compound  symmetry  theory  result
NiAs-type MgSe  P63/mmc, no. 194  r2SCAN shifted to the HSE06 gap  optical absorption edge at 1 μm⁻¹ (direct transitions only) 3.43 eV; calculated onset energy in excess of the band gap E_g 0.08 eV; optical absorption edge at 10 μm⁻¹ (direct transitions only) 4.40 eV; optical absorption coefficient for vertical transitions at a wavelength of 589 nm 0.00 per μm; theoretical maximum power conversion efficiency of a 0.5 μm thick solar cell from direct absorption 1.5 %
monoclinic KInS2  C2/c, no. 15  vdW-DF-cx  formation energy per atom -1.0 eV/atom